DFT results

Compound; Space group; Functional; Remark; Result
cubic MgZn7Si4; P-43m; DFT-r2SCAN; -; "volume of the conventional unit cell 205.3 Å³; number of formula units Z 1"
bcc Mo; -; SG4; -; "volume of the conventional unit cell (2 atoms) 30.70 Å³; volume per atom 15.35 Å³"
trigonal TiTaC; P3m1; r2SCAN+SOC; -; volume of the conventional unit cell (3 atoms) 40.17 Å³
rhombohedral Ag3Au3GaSb; R3m; DFT-PBE; -; "volume of the conventional unit cell (hexagonal axes) 455.1 Å³; number of formula units Z 3"
hexagonal InAl3Te4; P63mc; MACE-MPA-0+D3(BJ) (machine-learned potential); -; "volume of the conventional unit cell 506.0 Å³; number of formula units Z 2"
orthorhombic AlTaO4; Cmmm; SevenNet-0 (machine-learned potential); -; "volume of the conventional unit cell 127.1 Å³; number of formula units Z 2; volume per atom 10.59 Å³"
monoclinic Ba2Pd6GeSb; C2/m; DFT-r2SCAN; -; volume of the conventional unit cell (20 atoms) 459.8 Å³
tetragonal LaSeF; -; DFT-HSE06; -; "volume of the conventional unit cell (6 atoms) 123.4 Å³; volume per atom 20.56 Å³"
TaP2; Immm; WC; -; volume of the conventional unit cell (Z = 4) 190.7 Å³
orthorhombic Sc8SnPb3N2; Amm2; DFT-r2SCAN; -; "volume of the conventional unit cell 581.9 Å³; number of atoms in the cell 28; volume per atom 20.78 Å³"
monoclinic HgSbO2I; P21/m; DFT-PBEsol; -; "volume of the conventional unit cell 227.5 Å³; number of atoms in the cell 10; volume per atom 22.75 Å³"
Na2LiSb; F-43m; r2SCAN+rVV10; -; "volume of the conventional unit cell (Z = 4) 362.6 Å³; volume per atom 22.66 Å³"
trigonal BTe; P-3m1; r2SCAN+D3(BJ); -; "volume of the conventional unit cell (Z = 2) 84.18 Å³; volume per atom 21.04 Å³"
monoclinic GeSn3O8; P2/m; DFT-r2SCAN; -; "volume of the conventional unit cell 136.5 Å³; number of atoms in the cell 12"
monoclinic Ca7AgMg16F48; C2/m; r2SCAN0; -; "volume of the conventional unit cell 1842 Å³; number of atoms in the cell 144"
tetragonal As2S2Te; I41md; DFT-PBEsol; doubtful; volume of the conventional unit cell (20 atoms) 541.0 Å³
tetragonal Tl2HSCl; P4mm; PET-OMat-S (machine-learned potential); -; "volume of the conventional unit cell 135.9 Å³; number of formula units Z 1"
monoclinic La3LuCo2Sn5; Cm; DFT-HSE06; -; "volume of the conventional unit cell 550.3 Å³; number of atoms in the cell 22; volume per atom 25.02 Å³"
trigonal KMgPCl6; P312; DFT (LDA); -; volume of the conventional unit cell (Z = 1) 227.5 Å³
cubic NaAg3HfTe4; P-43m; SevenNet-0 (machine-learned potential); -; "volume of the conventional unit cell 299.4 Å³; number of formula units Z 1; volume per atom 33.27 Å³"
cubic BaSrZnWO6; F-43m; DFT-HSE06; -; volume of the conventional unit cell (40 atoms) 519.2 Å³
vacancy-ordered double perovskite Cs2SnCl6; Fm-3m; CHGNet 0.3.0 (machine-learned potential); -; "volume of the conventional unit cell 1262 Å³; number of atoms in the cell 36"
rock-salt HfC; -; DFT-r2SCAN; -; "volume of the conventional unit cell 99.94 Å³; number of atoms in the cell 8; volume per atom 12.49 Å³"
cubic Rn; Im-3m; BEEF-vdW; -; "volume of the conventional unit cell 162.2 Å³; number of atoms in the cell 2"
YNiAgZn; R3m; DFT-PBEsol; -; "volume of the conventional unit cell (hexagonal axes) 213.6 Å³; number of formula units Z 3"
monoclinic Rb2TiO2(OH)2; C2/c; DFT-HSE06; -; "volume of the conventional unit cell 621.4 Å³; number of formula units Z 4"
Li6CoO4; P42/nmc; DFT-r2SCAN; -; "volume of the conventional unit cell 194.3 Å³; number of atoms in the cell 22"
trigonal Bi4GeTe7; P-3m1; HSE06+D3; -; "volume of the conventional unit cell 373.9 Å³; number of atoms in the cell 12"
tetragonal Pd4Au4Ge; I4/mmm; DFT-PBEsol; -; volume of the conventional unit cell (Z = 2) 283.9 Å³
Mg3Hg2Te5; R3m; DFT-PBEsol; -; "volume of the conventional unit cell (hexagonal axes) 1014 Å³; number of atoms in the cell 30"
cubic BeZrIrAl; F-43m; MACE-MPA-0 (machine-learned potential); -; "volume of the conventional unit cell 239.1 Å³; number of formula units Z 4"
orthorhombic BN; Fmm2; DFT (LDA); -; volume of the conventional unit cell (8 atoms) 68.66 Å³